First-principles data

r²SCAN predicts that LaOSe in Cmce, no. 64 has a number of electrons in occupied 4p states per Se atom of 4.2 and an occupied Se 4p band center relative to the valence band maximum of -3.34 eV.

PBE0 predicts that an Al vacancy paired with C replacing N in w-AlN (remark: C_N–v_Al(+5) can rearrange into a lower defect; C_N–v_Al(+5) may not be converged; C_N–v_Al(+4) can rearrange into a lower defect; C_N–v_Al(+4) may not be converged; C_N–v_Al can rearrange into a lower defect) has an ε(4+/5+) − Ev of 0.46 eV.

r²SCAN predicts that ZnCr2O7 in P21 has a conduction-band Fröhlich electron–phonon coupling constant of 7.10, a Fröhlich coupling constant α for holes of 6.21 and a mean longitudinal optical phonon energy of 41 meV.

r²SCAN shifted to the HSE06 gap predicts that Mg₂PaNpO₈ in Cmmm, no. 65 has a static refractive index n(0) of 2.12, an electronic contribution to the dielectric constant of 4.48, a real part of the complex refractive index at 589 nm of 2.21, a Δn(λ → ∞) of 0.262, a refractive-index anisotropy at 589 nm of 0.313 and an energy at which direct absorption first reaches 1 per micrometre of 2.40 eV.

r²SCAN gives Na₃AsSe₄ in I4̄3m, no. 217 a volume of 24.9 Å³/atom.

r²SCAN+rVV10 with HSE06 band edges predicts that Pm-3n Mo3Ge(100) on Fm-3m PbS(100) (remark: this method failed a lab check: a barrier's change between two metals on one substrate) has an EF − Ev at the interface of 0.470 eV.

r²SCAN+rVV10 predicts that Au₂InGeTe₄ in I4̄, no. 82 has an electronic DOS at the Fermi energy of 0.46 per eV per atom.

LDA gives Lu₃ScSb₄ in Pm3̄m, no. 221 (uniaxial strain ε = +3% along [111]) a stress along the uniaxial loading direction (positive for tension) of 1.795 GPa.

r²SCAN+rVV10 predicts that C₁₇H₁₂MnNO₄ in P1̄, no. 2 has a formation energy relative to the convex hull of 246 meV/atom, an energy of cohesion of 5.32 eV/atom and a ρ_calc of 1.62 g/cm³.

r²SCAN+rVV10 with HSE06 band edges predicts that Fe replacing Hf in HfS₂ in R3̄m, no. 166 has a zero-phonon line energy E_ZPL for capture of a hole by the defect with charge -2 of 1.49 eV, a Franck–Condon shift for hole capture at charge -2 of 0.18 eV, a free-to-bound emission peak (radiative hole capture, initial q = -2) of 1.31 eV and an emission linewidth at 300 K for hole capture by the -2 charge state of 0.23 eV.

r²SCAN predicts that BaAl(BO₃)F₂ in P6₃/m, no. 176 has a conduction-band density-of-states effective mass of 0.46 m₀, an effective density of states at the conduction band edge at 300 K of 7.8e+18 per cm³, an energy separation to the next conduction band of 1.07 eV, a hole effective mass of 5.5 m₀, a valence-band density-of-states effective mass of 19 m₀ and an effective DOS Nv (T = 300 K) of 2e+21 per cm³.

r²SCAN with spin–orbit coupling gives electrons in RuSi2 in Cmce (remark: The undoped crystal's own electrons and holes change the coefficient by 10 μV/K or more up to 10¹⁸ per cm³ at 600 K and up to 10¹⁹ at 900 K, and the second set's often at heavier doping and lower temperature too. Those values, of which some even have their sign reversed, hang on the gap, and on giving electrons and holes the same relaxation time. HSE06 gives these bands a gap of 1.13 eV) an absolute Seebeck coefficient S(T = 300 K) at doping level N = 1e+18 cm⁻³ of -624 μV K⁻¹, an absolute Seebeck coefficient S(T = 300 K) at doping level N = 1e+19 cm⁻³ of -430 μV K⁻¹, an absolute Seebeck coefficient S(T = 300 K) at doping level N = 1e+20 cm⁻³ of -263 μV K⁻¹ and an absolute Seebeck coefficient S(T = 300 K) at doping level N = 1e+21 cm⁻³ of -125 μV K⁻¹.

r²SCAN gives BaB₂C₂ in P4/mbm, no. 127 an ε′(633 nm) of 3.3 and an imaginary dielectric function ε2(633 nm) of 4.5.

r²SCAN gives Ti₅Sn₃ in P6₃/mcm, no. 193 an ε2 at 0.5 eV excluding the intraband (Drude) term of 51, an ε2 at 0.75 eV excluding the intraband (Drude) term of 31, an ε2 at 1 eV excluding the intraband (Drude) term of 30, an ε2 at 1.25 eV excluding the intraband (Drude) term of 30, an ε2 at 1.5 eV excluding the intraband (Drude) term of 36 and an ε2 at 2 eV excluding the intraband (Drude) term of 17.

r²SCAN+rVV10 gives C₂₆H₃₈N₄NiO₄ in P1̄, no. 2 a hole effective mass at 6 degrees from the crystallographic a direction of 4.3 m₀ and a hole mass mh at 14° off the b-axis of 28 m₀.

r²SCAN gives the BaCu₂Si(0001) surface in R3̄m, no. 166 (outermost layer a half layer of Ba, subsurface Cu) a work function Φ of 2.19 eV.

r²SCAN+U shifted to the HSE06 gap gives CdIn₂UCl₈ in P2/m, no. 10 a static refractive index n(0) of 1.87, an electronic contribution to the dielectric constant of 3.51, a real part of the complex refractive index at 589 nm of 1.95, a Δn(λ → ∞) of 0.099, a refractive-index anisotropy at 589 nm of 0.102 and an energy at which direct absorption first reaches 1 per micrometre of 2.82 eV.

r²SCAN+rVV10 gives a film of Ti(0001) on rock salt-structured NaF(110) a vertical distance across the interface of 2.31 angstrom.

r²SCAN predicts that YTiCo in P4/nmm, no. 129 has a rigidity modulus of 18.9 GPa, an E of 53.1 GPa, a Poisson's ratio of 0.40, a ρ_calc of 5.73 g/cm³, a K of 91.2 GPa and a universal elastic anisotropy index of 1.7.

r²SCAN+rVV10 with HSE06 band edges predicts that P63/mmc TaS2(0001) on P63mc GaN(11-20) (remark: this method failed a lab check: a barrier's change between two metals on one substrate) has an Ec − EF at the interface of 2.37 eV and an EF − Ev at the interface of 0.827 eV.

r²SCAN+rVV10 predicts that NaBaSn₂ in Pnma, no. 62 has a volume of 34.2 Å³/atom.

HSE06 with spin–orbit coupling gives Zr₂Ni₂AlBi in I4̄2d, no. 122 a conductivity-to-relaxation-time ratio (undoped, a direction, 600 K) of 0.021 ×10¹⁸ per Ω m s, a conductivity-to-relaxation-time ratio (undoped, a direction, 900 K) of 0.36 ×10¹⁸ per Ω m s, a c-axis electrical conductivity per relaxation time σ/τ of the undoped material at 600 K of 0.014 ×10¹⁸ per Ω m s and a c-axis electrical conductivity per relaxation time σ/τ of the undoped material at 900 K of 0.25 ×10¹⁸ per Ω m s.

G₀W₀@r²SCAN (with r²SCAN's spin-orbit coupling added) gives Mg₂Sn₂As₃P in C2, no. 5 a computed minimum direct band gap (G0W0+SOC) of 1.62 eV and a computed G₀W₀+SOC gap difference Eg(direct) − Eg(fundamental) of 0.00 eV.

r²SCAN predicts that Hf₂TaFe₅B₂ in P4/mbm, no. 127 has a number of electrons in occupied 5d states per Hf atom of 3.1, a Hf 5d-band center vs. EF (occupied states) of -2.73 eV, a number of electrons in occupied 5d states per Ta atom of 4.0, a Ta 5d-band center vs. EF (occupied states) of -2.81 eV, a number of electrons in occupied 3d states per Fe atom of 6.9 and a Fe 3d-band center vs. EF (occupied states) of -1.92 eV.